Simulation summary

Q: What does r2SCAN give for trigonal PaCoP in P-3m1?
A: The intensity reflection coefficient at 450 nm is 50 %, the intensity reflection coefficient at 550 nm is 52 %, the intensity reflection coefficient at 633 nm is 53 % and the intensity reflection coefficient at 650 nm is 54 %.

Q: What does r2SCAN give for cubic MgZr6Zn23 in Fm-3m?
A: The intensity reflection coefficient at 450 nm is 49 %, the intensity reflection coefficient at 550 nm is 52 %, the intensity reflection coefficient at 633 nm is 55 % and the intensity reflection coefficient at 650 nm is 55 %.

Task: estimate the r2SCAN result for tetragonal Ti2MnAg in P4/mmm.
Answer: intensity reflection coefficient at 450 nm 55 %, intensity reflection coefficient at 550 nm 54 %, intensity reflection coefficient at 633 nm 56 % and intensity reflection coefficient at 650 nm 56 %

Q: What does r2SCAN+rVV10 give for tetragonal Zn2SnTe4 in P-42m?
A: The intensity reflection coefficient at 450 nm is 35 %, the intensity reflection coefficient at 550 nm is 31 %, the intensity reflection coefficient at 633 nm is 30 % and the intensity reflection coefficient at 650 nm is 30 %.

Task: estimate the r2SCAN result for Pd5Zn in C2/m.
Answer: intensity reflection coefficient at 450 nm 60 %, intensity reflection coefficient at 550 nm 66 %, intensity reflection coefficient at 633 nm 69 % and intensity reflection coefficient at 650 nm 70 %

Task: estimate the r2SCAN result for hexagonal La2PdCuGe2 in P-6m2.
Answer: intensity reflection coefficient at 450 nm 38 %, intensity reflection coefficient at 550 nm 33 %, intensity reflection coefficient at 633 nm 52 % and intensity reflection coefficient at 650 nm 55 %

Task: estimate the r2SCAN result for tetragonal YZr2Ru3 in P4/mmm.
Answer: intensity reflection coefficient at 450 nm 45 %, intensity reflection coefficient at 550 nm 46 %, intensity reflection coefficient at 633 nm 53 % and intensity reflection coefficient at 650 nm 54 %

Task: estimate the r2SCAN result for monoclinic TiVWMo3 in P21/m.
Answer: intensity reflection coefficient at 450 nm 57 %, intensity reflection coefficient at 550 nm 58 %, intensity reflection coefficient at 633 nm 60 % and intensity reflection coefficient at 650 nm 61 %

Q: What does r2SCAN give for monoclinic ZrTiCo in P21/m?
A: The intensity reflection coefficient at 450 nm is 52 %, the intensity reflection coefficient at 550 nm is 53 %, the intensity reflection coefficient at 633 nm is 54 % and the intensity reflection coefficient at 650 nm is 55 %.

Task: estimate the r2SCAN+rVV10 result for rhombohedral BaZrSb2 in R-3m.
Answer: intensity reflection coefficient at 450 nm 39 %, intensity reflection coefficient at 550 nm 31 %, intensity reflection coefficient at 633 nm 36 % and intensity reflection coefficient at 650 nm 38 %

Task: estimate the r2SCAN result for BaAu3Ga2 in Cmcm.
Answer: intensity reflection coefficient at 450 nm 50 %, intensity reflection coefficient at 550 nm 54 %, intensity reflection coefficient at 633 nm 56 % and intensity reflection coefficient at 650 nm 56 %

Task: estimate the r2SCAN result for monoclinic ScHfNiSi2 in C2/m.
Answer: intensity reflection coefficient at 450 nm 42 %, intensity reflection coefficient at 550 nm 49 %, intensity reflection coefficient at 633 nm 49 % and intensity reflection coefficient at 650 nm 49 %

Task: estimate the r2SCAN result for tetragonal Hf5Co2Ir in I4/mcm.
Answer: intensity reflection coefficient at 450 nm 53 %, intensity reflection coefficient at 550 nm 55 %, intensity reflection coefficient at 633 nm 54 % and intensity reflection coefficient at 650 nm 55 %

Q: What does r2SCAN give for cubic CaMgAg4 in F-43m?
A: The intensity reflection coefficient at 450 nm is 54 %, the intensity reflection coefficient at 550 nm is 78 %, the intensity reflection coefficient at 633 nm is 81 % and the intensity reflection coefficient at 650 nm is 82 %.

Q: What does r2SCAN give for rhombohedral MnNi4Ga3 in R-3m?
A: The intensity reflection coefficient at 450 nm is 44 %, the intensity reflection coefficient at 550 nm is 44 %, the intensity reflection coefficient at 633 nm is 47 % and the intensity reflection coefficient at 650 nm is 48 %.

Task: estimate the r2SCAN result for rhombohedral CaRh4O8 in R-3m.
Answer: intensity reflection coefficient at 450 nm 27 %, intensity reflection coefficient at 550 nm 21 %, intensity reflection coefficient at 633 nm 16 % and intensity reflection coefficient at 650 nm 15 %

Task: estimate the r2SCAN result for orthorhombic HfAgB in Cmcm.
Answer: intensity reflection coefficient at 450 nm 42 %, intensity reflection coefficient at 550 nm 44 %, intensity reflection coefficient at 633 nm 51 % and intensity reflection coefficient at 650 nm 52 %

Q: What does r2SCAN+rVV10 give for rhombohedral Ge4P3 in R-3m?
A: The intensity reflection coefficient at 450 nm is 76 %, the intensity reflection coefficient at 550 nm is 74 %, the intensity reflection coefficient at 633 nm is 74 % and the intensity reflection coefficient at 650 nm is 73 %.

Q: What does r2SCAN give for cubic PuNi4Cd in F-43m?
A: The intensity reflection coefficient at 450 nm is 50 %, the intensity reflection coefficient at 550 nm is 56 %, the intensity reflection coefficient at 633 nm is 58 % and the intensity reflection coefficient at 650 nm is 58 %.

Task: estimate the r2SCAN result for tetragonal V3Cr2Pd in P4/mmm.
Answer: intensity reflection coefficient at 450 nm 57 %, intensity reflection coefficient at 550 nm 55 %, intensity reflection coefficient at 633 nm 54 % and intensity reflection coefficient at 650 nm 55 %

Q: What does r2SCAN give for monoclinic Sr3La2N4 in C2/m?
A: The intensity reflection coefficient at 450 nm is 24 %, the intensity reflection coefficient at 550 nm is 30 %, the intensity reflection coefficient at 633 nm is 25 % and the intensity reflection coefficient at 650 nm is 25 %.

Q: What does r2SCAN give for tetragonal ScPd4In3 in I4/mmm?
A: The intensity reflection coefficient at 450 nm is 47 %, the intensity reflection coefficient at 550 nm is 52 %, the intensity reflection coefficient at 633 nm is 51 % and the intensity reflection coefficient at 650 nm is 52 %.

Q: What does r2SCAN give for Mg14SiBi in Amm2?
A: The intensity reflection coefficient at 450 nm is 85 %, the intensity reflection coefficient at 550 nm is 85 %, the intensity reflection coefficient at 633 nm is 85 % and the intensity reflection coefficient at 650 nm is 85 %.

Q: What does r2SCAN+rVV10 give for LaBi2Sb in P4/mmm?
A: The intensity reflection coefficient at 450 nm is 63 %, the intensity reflection coefficient at 550 nm is 68 %, the intensity reflection coefficient at 633 nm is 70 % and the intensity reflection coefficient at 650 nm is 70 %.